- film of CrB(010) on AuSn4(010): r2SCAN+rVV10 separation work 3.10 J m⁻², shortest nearest-neighbour distance across the interface 2.60 Å, CPD -0.131 eV
- Fm-3m Co2MnGe(100) on Fm-3m MgO(100): r2SCAN+rVV10 (remark: this method failed a lab check: work of separation) separation work 2.03 J m⁻²
- film of LuPd(111) on K3As(0001): r2SCAN+rVV10 (remark: this method failed a lab check: work of separation) separation work 0.77 J m⁻²
- film of Ge2Sb2Te5(0001) on cubic HfO2(111): r2SCAN+rVV10 separation work 0.316 J m⁻², shortest nearest-neighbour distance across the interface 3.29 Å, interfacial dipole -0.0356 eV
- film of SrMg2N2(10-11) on BiOI(001): r2SCAN+rVV10 separation work 0.39 J m⁻², shortest nearest-neighbour distance across the interface 3.07 Å
- film of PtGe(001) on Mg(10-11), fit 3: r2SCAN+rVV10 separation work 2.36 J m⁻², shortest nearest-neighbour distance across the interface 2.55 Å, CPD 0.944 eV
- film of YP(100) on HfN(100): r2SCAN+rVV10 separation work 1.34 J m⁻², shortest nearest-neighbour distance across the interface 2.69 Å, CPD 1.91 eV
- P4/nmm BiOF(001) on F-43m InP(100): r2SCAN+rVV10 separation work 0.469 J m⁻², shortest nearest-neighbour distance across the interface 2.35 Å, interfacial dipole -0.746 eV
- P42/mnm MoO2(001) on P213 RuSi(100): r2SCAN+rVV10 (remark: this method failed a lab check: work of separation) separation work 2.97 J m⁻²
- F-43m ZnS(110) on R-3m NaHoS2(0001), fit 4: r2SCAN+rVV10 separation work 0.244 J m⁻², shortest nearest-neighbour distance across the interface 2.72 Å, interfacial dipole 0.495 eV
- film of TaB2(10-12) on TaNi2(001): r2SCAN+rVV10 separation work 5.10 J m⁻², shortest nearest-neighbour distance across the interface 2.03 Å, CPD -0.22 eV
- film of Nb(110) on TiSb2(110): r2SCAN+rVV10 separation work 3.32 J m⁻², shortest nearest-neighbour distance across the interface 2.69 Å, CPD 0.00 eV
- film of La4O4Se3(110) on BaBr2(101): r2SCAN+rVV10 separation work 0.99 J m⁻², shortest nearest-neighbour distance across the interface 2.43 Å, interfacial dipole -1.02 eV
- film of PtSi(011) on LiTl(100): r2SCAN+rVV10 separation work 1.90 J m⁻², shortest nearest-neighbour distance across the interface 2.50 Å, CPD 2.29 eV
- film of Ti2AlN(10-10) on TiAl(110): r2SCAN+rVV10 separation work 2.07 J m⁻², shortest nearest-neighbour distance across the interface 2.26 Å, CPD -0.15 eV
- film of NiF2(101) on Ta2O5(100): r2SCAN+rVV10 separation work 2.28 J m⁻², shortest nearest-neighbour distance across the interface 2.00 Å, interfacial dipole -0.0366 eV
- film of Ag(100) on PtGe(011): r2SCAN+rVV10 separation work 1.83 J m⁻², shortest nearest-neighbour distance across the interface 2.48 Å, CPD -0.54 eV
- film of TiSi(110) on Ni(100): r2SCAN+rVV10 separation work 4.35 J m⁻², shortest nearest-neighbour distance across the interface 2.22 Å, CPD -0.980 eV
- I4/mcm W5Si3(110) on P4/mcc NbTe4(110): r2SCAN+rVV10 separation work 1.95 J m⁻², shortest nearest-neighbour distance across the interface 2.53 Å, CPD 0.764 eV
- I4/mmm WSi2(001) on Cmcm SnSe(010): r2SCAN+rVV10 (remark: this method failed a lab check: work of separation) separation work 1.00 J m⁻²
- P21/c Ba3P14(010) on P63mc ZnO(10-10): r2SCAN+rVV10 separation work 0.711 J m⁻², shortest nearest-neighbour distance across the interface 1.65 Å, interfacial dipole 0.551 eV
- film of Mg2Sn(111) on RbNdS2(0001): r2SCAN+rVV10 separation work 0.17 J m⁻², shortest nearest-neighbour distance across the interface 3.74 Å, interfacial dipole 1.04 eV
- Im-3m Li(110) on C2/m Ni3Sn4(20-1), fit 2: r2SCAN+rVV10 separation work 1.91 J m⁻², shortest nearest-neighbour distance across the interface 2.38 Å, CPD -1.16 eV
- film of CaI2(0001) on AgScSe2(0001): r2SCAN+rVV10 separation work 0.393 J m⁻², shortest nearest-neighbour distance across the interface 2.83 Å, interfacial dipole -0.647 eV
- film of ScSi(001) on GeSb2Te4(0001): r2SCAN+rVV10 (remark: this method failed a lab check: work of separation) separation work 0.83 J m⁻²
- P4/nmm CuMnAs(001) on P4/nmm ZrSiSe(001): r2SCAN+rVV10 separation work 1.49 J m⁻², shortest nearest-neighbour distance across the interface 2.47 Å, CPD 0.185 eV
- TiN(001) bonded to Pd2Si(0001) (Fe2P type): r2SCAN+rVV10 ideal work of separation (W_sep) 1.89 J m⁻², min(W_sep, 2γ_metal) 1.89 J m⁻², equilibrium contact angle 87 deg, separation between the metal and substrate slabs 1.78 Å
- film of Zn(0001) on FeB(001): r2SCAN+rVV10 separation work 2.31 J m⁻², shortest nearest-neighbour distance across the interface 2.22 Å, CPD -0.541 eV
- film of Co2AlSi2(0001) on CoSi2(111): r2SCAN+rVV10 separation work 3.90 J m⁻², shortest nearest-neighbour distance across the interface 2.25 Å, CPD -0.321 eV
- film of MgGeAs2(001) on TiNiSn(100): r2SCAN+rVV10 separation work 2.38 J m⁻², shortest nearest-neighbour distance across the interface 2.23 Å, interfacial dipole 0.908 eV
- film of TiCoSb(110) on BaSrTi2O6(100) [perovskite (110)]: r2SCAN+rVV10 separation work 1.98 J m⁻², shortest nearest-neighbour distance across the interface 1.88 Å, interfacial dipole 0.75 eV
- F-43m GaAs(110) on P63/mmc Al5C3N(0001): r2SCAN+rVV10 separation work 0.417 J m⁻², shortest nearest-neighbour distance across the interface 2.21 Å, interfacial dipole 0.601 eV